* TbBi₂O₄Cl(001) slab (P4/mmm, No. 123): band alignment in G0W0 (on r²SCAN's bands) (remark: 4f levels left out) surface ionization energy (G0W0) 7.97 eV, E_vac − E_CBM (G0W0, most stable face) 5.14 eV